DFT results

| compound | symmetry | method | remark | result |
|---|---|---|---|---|
| CdZnTeSe | Cc | r2SCAN+rVV10 | - | energy of formation -0.64 eV per atom |
| SrCuPuS₄ | P2₁/m, No. 11 | r²SCAN | - | net moment 0.60 μB per atom |
| CsSnF₅ | P4/mmm, No. 123 | r2SCAN + SOC | - | valence spin splitting 0.00 meV; valence spin splitting coefficient α 0.00 eV Å; conduction spin splitting 0.00 meV; conduction spin splitting coefficient α 0.00 eV Å |
| OsGaAl | I4mm, No. 107 | GGA-PBEsol | - | energy of formation -0.39 eV per atom |
| La₃Hg₂ | I4/mmm, No. 139 | r2SCAN+SOC | - | density of states within about 0.2 eV of the Fermi level 1.264 states/eV per atom |
| Sc₇Zr₅ | Cm, No. 8 | r²SCAN | - | nearest neighbours (Zr–Zr) 3.13 Å; nearest neighbours (Sc–Zr) 3.15 Å; nearest neighbours (Sc–Sc) 3.19 Å |
| SrCu2Sb2 | I4/mmm | r²SCAN | - | colour CIELAB (L*) 75; colour CIELAB (a*) -1; colour CIELAB (b*) 2; colour CIELAB (C*) 2 |
| a-Ge₀.₄Se₀.₂₄S₀.₂₃Sb₀.₁₃ | - | r2SCAN+rVV10 | a learned potential made the glass | density 4.517 g/cm³; Young's modulus 33.557 GPa; mean coordination 2.950; mean bond length 2.468 Å; formation energy -0.123 eV/atom |